First-principles data

When TaNbSe in P4/nmm is calculated with r²SCAN+rVV10, the field gradient Vzz (Ta) is 15.2 ×10²¹ V/m², the field gradient's asymmetry (Ta) is 0.00, the quadrupole coupling size (Ta) is 1165 MHz, the highest NQR line (Ta) is 250 MHz, the field gradient Vzz (Nb) is 0.61 ×10²¹ V/m² and the field gradient's asymmetry (Nb) is 0.00.
When Cu2ZnSiTe2Se2 in Fmm2 is calculated with DFT (r2SCAN), the field gradient Vzz (Cu) is -1.14 ×10²¹ V/m², the field gradient's asymmetry (Cu) is 0.97, the quadrupole coupling size (Cu) is 6.04 MHz, the highest NQR line (Cu) is 3.46 MHz, the field gradient Vzz (Zn) is 2.27 ×10²¹ V/m² and the field gradient's asymmetry (Zn) is 0.79.
We ran DFT (r2SCAN) on SrCu2Al5 in Immm and found that its field gradient Vzz (Sr) is 4.68 ×10²¹ V/m², its field gradient's asymmetry (Sr) is 0.02, its quadrupole coupling size (Sr) is 34.5 MHz, its highest NQR line (Sr) is 5.76 MHz, its field gradient Vzz (Cu) is 0.51 ×10²¹ V/m² and its field gradient's asymmetry (Cu) is 0.02.
We ran DFT (r2SCAN) on LaYGa2Al2 in P-3m1 and found that its field gradient Vzz (Ga) is 2.14 ×10²¹ V/m², its field gradient's asymmetry (Ga) is 0.00, its quadrupole coupling size (Ga) is 8.85 MHz, its highest NQR line (Ga) is 4.43 MHz, its field gradient Vzz (Al) is 0.42 ×10²¹ V/m² and its field gradient's asymmetry (Al) is 0.00.
When C16H24Br2N4O2S2 in P-1 is calculated with r²SCAN+rVV10, the field gradient Vzz (O) is -12.5 ×10²¹ V/m², the field gradient's asymmetry (O) is 0.90, the quadrupole coupling size (O) is 7.77 MHz, the highest NQR line (O) is 2.09 MHz, the field gradient Vzz (S) is 18.6 ×10²¹ V/m² and the field gradient's asymmetry (S) is 0.73.
When Mg5PdPt4 in P4/mmm is calculated with DFT (r2SCAN), the field gradient Vzz (Pd) is 6.54 ×10²¹ V/m², the field gradient's asymmetry (Pd) is 0.00, the quadrupole coupling size (Pd) is 104 MHz and the highest NQR line (Pd) is 31.3 MHz.
We ran DFT (r2SCAN) on YNi3Al2 in P6/mmm and found that its field gradient Vzz (Y) is 1.82 ×10²¹ V/m², its field gradient's asymmetry (Y) is 0.00, its field gradient Vzz (Ni) is 1.41 ×10²¹ V/m², its field gradient's asymmetry (Ni) is 0.65, its quadrupole coupling size (Ni) is 5.53 MHz and its highest NQR line (Ni) is 2.95 MHz.
When Hg2CdF6 in P42/mnm is calculated with DFT (r2SCAN), the field gradient Vzz (Cd) is 6.17 ×10²¹ V/m² and the field gradient's asymmetry (Cd) is 0.05.
When Ba2AgIn in P4/mmm is calculated with DFT (r2SCAN), the field gradient Vzz (Ba) is -4.78 ×10²¹ V/m², the field gradient's asymmetry (Ba) is 0.19, the quadrupole coupling size (Ba) is 27.3 MHz, the highest NQR line (Ba) is 13.7 MHz, the field gradient Vzz (Ag) is 1.78 ×10²¹ V/m² and the field gradient's asymmetry (Ag) is 0.00.
When Sc12Fe6Bi in Im-3 is calculated with DFT (r2SCAN), the field gradient Vzz (Sc) is -3.13 ×10²¹ V/m², the field gradient's asymmetry (Sc) is 0.58, the quadrupole coupling size (Sc) is 16.7 MHz, the highest NQR line (Sc) is 3.44 MHz, the field gradient Vzz (Fe) is -4.23 ×10²¹ V/m² and the field gradient's asymmetry (Fe) is 0.15.
When Mg14ZnMnO16 in Pmmm is calculated with r²SCAN+U, the field gradient Vzz (Zn) is -2.28 ×10²¹ V/m², the field gradient's asymmetry (Zn) is 0.64, the quadrupole coupling size (Zn) is 6.73 MHz, the highest NQR line (Zn) is 1.89 MHz, the field gradient Vzz (Mn) is -1.90 ×10²¹ V/m² and the field gradient's asymmetry (Mn) is 0.09.
When Ti3W in Cmcm is calculated with DFT (r2SCAN), the field gradient Vzz (W) is -3.01 ×10²¹ V/m² and the field gradient's asymmetry (W) is 0.29.
We ran r²SCAN+rVV10 on Y5BiSe5 in C2/m and found that its field gradient Vzz (Bi) is 3.08 ×10²¹ V/m², its field gradient's asymmetry (Bi) is 0.48, its quadrupole coupling size (Bi) is 31.5 MHz and its highest NQR line (Bi) is 5.15 MHz.
We ran DFT (r2SCAN) on BaAlSi4O3N5 in Cmc21 and found that its field gradient Vzz (Ba) is 18.4 ×10²¹ V/m², its field gradient's asymmetry (Ba) is 0.14, its quadrupole coupling size (Ba) is 105 MHz, its highest NQR line (Ba) is 52.7 MHz, its field gradient Vzz (Al) is -3.09 ×10²¹ V/m² and its field gradient's asymmetry (Al) is 0.64.
We ran DFT (r2SCAN) on Mo2Zn2Al7 in C2/m and found that its field gradient Vzz (Mo) is 5.26 ×10²¹ V/m², its field gradient's asymmetry (Mo) is 0.52, its quadrupole coupling size (Mo) is 2.80 MHz, its highest NQR line (Mo) is 0.801 MHz, its field gradient Vzz (Zn) is 8.81 ×10²¹ V/m² and its field gradient's asymmetry (Zn) is 0.10.
When NbRh2Au in P4/mmm is calculated with DFT (r2SCAN), the field gradient Vzz (Nb) is -1.23 ×10²¹ V/m², the field gradient's asymmetry (Nb) is 0.00, the quadrupole coupling size (Nb) is 9.52 MHz, the highest NQR line (Nb) is 1.59 MHz, the field gradient Vzz (Rh) is -5.29 ×10²¹ V/m² and the field gradient's asymmetry (Rh) is 0.46.
We ran r²SCAN+rVV10 on Rb2SrZn2Se4 in C2/m and found that its field gradient Vzz (Rb) is -1.09 ×10²¹ V/m², its field gradient's asymmetry (Rb) is 0.24, its quadrupole coupling size (Rb) is 3.53 MHz, its highest NQR line (Rb) is 1.78 MHz, its field gradient Vzz (Sr) is 7.14 ×10²¹ V/m² and its field gradient's asymmetry (Sr) is 0.13.
When Y2NiPt in Amm2 is calculated with DFT (r2SCAN), the field gradient Vzz (Ni) is -2.46 ×10²¹ V/m², the field gradient's asymmetry (Ni) is 0.92, the quadrupole coupling size (Ni) is 9.65 MHz and the highest NQR line (Ni) is 5.46 MHz.
When ScZr2TaO in P4/mmm is calculated with DFT (r2SCAN), the field gradient Vzz (Sc) is -1.33 ×10²¹ V/m², the field gradient's asymmetry (Sc) is 0.00, the quadrupole coupling size (Sc) is 7.05 MHz, the highest NQR line (Sc) is 1.51 MHz, the field gradient Vzz (Zr) is -2.72 ×10²¹ V/m² and the field gradient's asymmetry (Zr) is 0.26.
When CrCo2Ni9 in P4/mmm is calculated with DFT (r2SCAN), the field gradient Vzz (Cr) is -0.48 ×10²¹ V/m², the field gradient's asymmetry (Cr) is 0.00, the quadrupole coupling size (Cr) is 1.75 MHz, the highest NQR line (Cr) is 0.876 MHz, the field gradient Vzz (Co) is -5.15 ×10²¹ V/m² and the field gradient's asymmetry (Co) is 0.00.
We ran r²SCAN+rVV10 on GaRhSe3 in P21/m and found that its field gradient Vzz (Ga) is 9.10 ×10²¹ V/m², its field gradient's asymmetry (Ga) is 0.75, its quadrupole coupling size (Ga) is 37.6 MHz, its highest NQR line (Ga) is 20.5 MHz, its field gradient Vzz (Rh) is 5.35 ×10²¹ V/m² and its field gradient's asymmetry (Rh) is 0.60.
We ran r²SCAN+U on Mg2MnHfO6 in R3 and found that its field gradient Vzz (Mn) is -0.031 ×10²¹ V/m², its field gradient's asymmetry (Mn) is 0.00, its quadrupole coupling size (Mn) is 0.250 MHz, its highest NQR line (Mn) is 0.075 MHz, its field gradient Vzz (Hf) is 5.38 ×10²¹ V/m² and its field gradient's asymmetry (Hf) is 0.00.
When SrMg2In4Al in R-3m is calculated with DFT (r2SCAN), the field gradient Vzz (Sr) is -1.35 ×10²¹ V/m², the field gradient's asymmetry (Sr) is 0.00, the quadrupole coupling size (Sr) is 9.93 MHz, the highest NQR line (Sr) is 1.66 MHz, the field gradient Vzz (Mg) is 0.48 ×10²¹ V/m² and the field gradient's asymmetry (Mg) is 0.00.
We ran DFT (r2SCAN) on SrCaLaSbO6 in Pc and found that its field gradient Vzz (Sr) is -5.39 ×10²¹ V/m², its field gradient's asymmetry (Sr) is 0.11, its quadrupole coupling size (Sr) is 39.8 MHz, its highest NQR line (Sr) is 6.62 MHz, its field gradient Vzz (Ca) is -0.62 ×10²¹ V/m² and its field gradient's asymmetry (Ca) is 0.93.